According to DFT (r2SCAN), GaAlSb2 (space group P-4m2) has a total magnetic moment of 0.00 μB/formula unit.

According to DFT (r2SCAN), LiGe2N3 (space group Cmc21) has a net magnetic moment of 0.00 μB per formula unit.

According to DFT (r2SCAN), LiNdS2 (space group R-3m) (remark: 4f moments left out) has a net magnetic moment per f.u. of 0.00 Bohr magnetons.

At the DFT (r2SCAN) level, ScCu2TlP2 (space group P-3m1) shows a magnetic moment of 0.00 μB per formula unit.

At the DFT (r2SCAN) level, LiSbSe2 (space group Cm) shows a net magnetic moment of 0.00 μB per formula unit.

At the DFT (r2SCAN) level, Sc2NiSi3 (space group P6/mmm) shows a total spin moment of 0.00 μB per formula unit.

At the DFT (r2SCAN) level, CuAlSiSe4 (space group I-4) shows a magnetic moment per formula unit of 0.00 μB.

According to SCAN, CdI2-type titanium ditelluride has a magnetic moment of 0.00 μB/formula unit.

At the hybrid DFT (HSE06) level, KTl7S8O24F8 (space group Cm) shows a magnetic moment of 0.00 μB per formula unit.

According to DFT (r2SCAN), SbSiAs4Te3 (space group P-3) has a net magnetic moment of 0.00 μB per formula unit.

At the DFT (r2SCAN) level, Nb4TcSi3 (space group I4/mcm) shows a total magnetic moment per formula unit of 0.00 μB.

According to HISS, MoPt2Se4Te2 (space group P-3m1) (remark: another spin order may be lower) has a total magnetic moment of 2.55 μB per formula unit.

At the r2SCAN+U level, Ga2VO4 (space group Imma) shows a net magnetic moment per f.u. of 0.00 Bohr magnetons.

At the DFT (r2SCAN) level, SnWO4 (space group I41/a) shows a magnetic moment of 0.00 μB per formula unit.

At the DFT (r2SCAN) level, CaEu2WO6 (space group C2/m) shows a total spin moment per formula unit of 14.0 μB.

According to HISS, PuAl2 (space group Fd-3m) (remark: not the ground state) has a total magnetic moment of 5.81 μB per formula unit.